{"formula": "triclinic Co3 Ge3 Ni1 Si1 Ti2", "sg": "P1, no. 1", "case": "[100] axis strained uniaxially by -1%", "xc": "GGA-PBEsol", "electronic DOS in a window of about ±0.2 eV centered on the Fermi energy [states/eV per atom]": 0.749, "E(ε) − E(0) [meV/atom]": 0.882, "tension-positive uniaxial stress [GPa]": -2.334}
{"formula": "monoclinic Ba1 Ga2 Se6 Sn1", "sg": "C2/c, no. 15", "xc": "r2SCAN+SOC", "valence-band spin splitting [meV]": 0.00, "linear-in-k valence-band spin-splitting parameter [eV Å]": 0.00, "conduction band spin-splitting energy [meV]": 0.00, "linear spin-splitting coefficient of the conduction band [eV Å]": 0.00}
{"formula": "cubic Cu6 Ga14 Ge1 Ni12 Sc6", "sg": "Pm-3, no. 200", "xc": "r2SCAN meta-GGA", "theoretical E_g [eV]": 0.0}
{"formula": "Mg2HgZn2Se5", "sg": "I-4m2", "xc": "PET-MAD-S 1.6+D3(BJ) (machine-learned potential)", "G_VRH [GPa]": 20.25, "E_VRH [GPa]": 54.04, "elastic stiffness coefficient c11 [GPa]": 87.18, "elastic stiffness coefficient c12 [GPa]": 27.88, "elastic stiffness coefficient c13 [GPa]": 46.26, "elastic stiffness coefficient c33 [GPa]": 73.32}
{"formula": "Ag8In8Te15Cl", "sg": "C2", "xc": "HSEsol", "V/N [Å³ per atom]": 33}
{"formula": "orthorhombic Fr2 Hf1 Li2 Te4", "sg": "C222, no. 21", "xc": "r2SCAN+rVV10", "electron m* (∥ a) [mₑ]": 0.70, "electron effective mass along c [mₑ]": 0.97, "electron m* (∥ b) [mₑ]": 2.9}
{"formula": "cubic Laves phase TaCr2", "case": "+2.25% (111) biaxial strain", "xc": "HSE06 hybrid DFT", "lowest optical-branch frequency at the BZ center (negative for an imaginary mode) [1/cm]": 145.7}
{"formula": "Pd16Se7", "sg": "I-43m", "xc": "r2SCAN meta-GGA", "average QTAIM charge of Pd [e]": 0.07, "average QTAIM charge of Se [e]": -0.16}
{"formula": "ThMgSbN", "sg": "R-3m", "xc": "r2SCAN meta-GGA", "shear modulus G [GPa]": 44, "modulus of elasticity [GPa]": 111}
{"formula": "orthorhombic Ba4 Ir2 O10 Ti1", "sg": "Cmc21, no. 36", "xc": "r2SCAN meta-GGA", "conduction-band effective mass [mₑ]": 9.70}
{"formula": "trigonal As1 B3 Se2", "sg": "P3m1, no. 156", "xc": "r2SCAN+rVV10", "V/N [Å³ per atom]": 15}
{"formula": "Ca3Pt4Ge4", "sg": "Immm", "xc": "r2SCAN meta-GGA", "ħω_p [eV]": 3.45, "Fermi-surface rms average of v_F [×10⁵ m/s]": 4.50, "resistivity–mean free path product (ρλ) [×10⁻¹⁶ Ω m²]": 19.7, "ω_p,min [eV]": 3.01, "largest intraband plasma frequency [eV]": 4.13, "figure of merit ρλ along the optimal transport axis [×10⁻¹⁶ Ω m²]": 13.6}
{"formula": "tetragonal Pd7 Sc1 Si2", "sg": "I4/mmm, no. 139", "xc": "r2SCAN meta-GGA", "DOS at E_F [per eV per atom]": 0.27}
{"formula": "tetragonal Au2 Cu1 Pd9", "sg": "P4/mmm, no. 123", "xc": "r2SCAN meta-GGA", "electron spin polarisation at ε_F [%]": -6}
{"formula": "trigonal Cs1 F9 Rb3 Zn2", "sg": "P-3m1, no. 164", "xc": "r2SCAN meta-GGA", "local magnetic moment on Zn [Bohr magnetons]": 0.15}
{"formula": "tetragonal Mo1 Nb2 Zn1(110) surface", "sg": "P4/mmm, no. 123", "case": "4.6 Å thick layer", "xc": "r2SCAN meta-GGA", "surface formation energy [J m⁻²]": 2.2}